We ran PBEsol on InGe<sub>2</sub>NbO<sub>6</sub> (P4/mmm) and found that its volume of the unit cell (Z = 1) is 131.1 Å³.
We ran r2SCAN on Sr<sub>2</sub>PdPt<sub>4</sub>Al<sub>3</sub> (P-4m2) and found that its volume of the unit cell (10 atoms) is 195.3 Å³ and its volume per atom is 19.53 Å³.
We ran PBEsol on IrPt<sub>2</sub>Be<sub>2</sub>Zn (P4/mmm) and found that its volume of the unit cell (Z = 1) is 71.64 Å³.
When VAuGa<sub>2</sub> (P4/mmm) is calculated with r2SCAN, the volume of the unit cell is 61.64 Å³, the number of formula units Z is 1 and the volume per atom is 15.41 Å³.
We ran r2SCAN+rVV10 on CsRb(SH)(SeH) (P2<sub>1</sub>) and found that its volume of the unit cell (Z = 2) is 344.8 Å³.
When MgY2Sc (P4/mmm) is calculated with HSE06, the volume of the unit cell (4 atoms) is 115.6 Å³ and the volume per atom is 28.89 Å³.
We ran PET-MAD-S 1.6 (machine-learned potential) on ZrTa5Ru6 (P2/m) and found that its volume of the unit cell (12 atoms) is 192.2 Å³.
When MgAl<sub>2</sub>ZrO<sub>6</sub> (R32) is calculated with PBE, the volume of the unit cell (hexagonal axes) is 291.6 Å³, the number of atoms in the cell is 30 and the volume per atom is 9.720 Å³.
We ran r2SCAN+rVV10 on TlPbH<sub>2</sub>Cl<sub>8</sub> (P-1) and found that its volume of the unit cell is 307.7 Å³ and its number of atoms in the cell is 12.
When CsRbMg2Cl6 (Fm-3m) is calculated with r2SCAN+D3(BJ)-ATM, the volume of the unit cell is 1011 Å³ and the number of formula units Z is 4.
When rubidium fluoroborate (RbBF<sub>4</sub>) (I4<sub>1</sub>/amd) is calculated with PBE, the volume of the unit cell is 388.1 Å³ and the number of atoms in the cell is 24.
We ran r2SCAN on La2MgNi2 (P4/mbm) and found that its volume of the unit cell (10 atoms) is 226.6 Å³ and its volume per atom is 22.66 Å³.
When AgAu<sub>5</sub>Sn<sub>2</sub> (I4/mmm) is calculated with PBEsol, the volume of the unit cell is 295.2 Å³ and the number of atoms in the cell is 16.
We ran MACE-MPA-0 (machine-learned potential) on Ni<sub>2</sub>Ir<sub>2</sub>GeSi (P4/mmm) and found that its volume of the unit cell (12 atoms) is 174.2 Å³.
When GaHCl (I4/mmm) is calculated with PET-MAD-S 1.6 (machine-learned potential), the volume of the unit cell (12 atoms) is 296.8 Å³.
When Al<sub>38</sub>VN<sub>39</sub> (P31m) is calculated with r2SCAN, the volume of the unit cell is 815.9 Å³ and the number of formula units Z is 1.
We ran r2SCAN+rVV10 on silicon(IV) oxide (SiO<sub>2</sub>) (Pmn2<sub>1</sub>) and found that its volume of the unit cell (24 atoms) is 356.4 Å³.
When MgGa<sub>2</sub>Te<sub>3</sub>Se (P1) is calculated with r2SCAN, the volume of the unit cell (7 atoms) is 216.2 Å³ and the volume per atom is 30.89 Å³.
When Co21Ga2B6 (Fm-3m) is calculated with r2SCAN, the volume of the unit cell is 1123 Å³ and the number of formula units Z is 4.
When LiMoO<sub>3</sub> (R3c) is calculated with r2SCAN, the volume of the unit cell (hexagonal axes) is 307.2 Å³ and the number of atoms in the cell is 30.
When PbRu<sub>2</sub>ZrO<sub>6</sub> (P4/mmm) is calculated with LDA (remark: doubtful), the volume of the unit cell is 114.0 Å³, the number of formula units Z is 1 and the volume per atom is 11.40 Å³.
We ran HSEsol on CdBe<sub>4</sub>Te<sub>5</sub> (I-4m2) and found that its volume of the unit cell (Z = 2) is 481.6 Å³ and its volume per atom is 24.08 Å³.
When NbBiCl (R3m) is calculated with PBE+D3(BJ), the volume of the unit cell (hexagonal axes) is 210.3 Å³ and the number of formula units Z is 3.
When LaAgPb (P6<sub>3</sub>mc) is calculated with r2SCAN, the volume of the unit cell is 165.7 Å³ and the number of atoms in the cell is 6.
When hcp elemental cadmium (P6<sub>3</sub>/mmc) is calculated with PBE+D4, the volume of the unit cell is 42.64 Å³ and the number of atoms in the cell is 2.
We ran r2SCAN on Sr<sub>2</sub>Se<sub>3</sub> (I4<sub>1</sub>md) and found that its volume of the unit cell (Z = 4) is 569.0 Å³.
We ran MACE-MPA-0 (machine-learned potential) on HgSn<sub>3</sub>S<sub>4</sub> (R-3m) and found that its volume of the unit cell (hexagonal axes, 24 atoms) is 575.7 Å³.
When Na2BaAs2 (I4/mmm) is calculated with r2SCAN, the volume of the unit cell is 270.6 Å³ and the number of atoms in the cell is 10.
When Sr<sub>2</sub>Zn<sub>3</sub>HgAl<sub>4</sub> (Amm2) is calculated with PET-OMAD-S (machine-learned potential), the volume of the unit cell is 412.6 Å³ and the number of formula units Z is 2.
When HP3-silicon(IV) sulfide is calculated with HSE06, the volume of the unit cell (Z = 4) is 271.2 Å³.
We ran vdW-DF-cx on Ta<sub>3</sub>VC<sub>4</sub> (Pmmm) and found that its volume of the unit cell (8 atoms) is 84.82 Å³.
When 3C-SiC (F-43m) is calculated with PBE, the volume of the unit cell is 83.90 Å³, the number of formula units Z is 4 and the volume per atom is 10.49 Å³.